Crystal; Space group; Functional; Result
YGaOSe2; P4/nmm; HSE06; unit cell volume (10 atoms) 194.2 Å³
Sc3InO6; R3; MACE-MPA-0 (machine-learned potential); "unit cell volume (hexagonal axes) 369.3 Å³; number of atoms in the cell 30; volume per atom 12.31 Å³"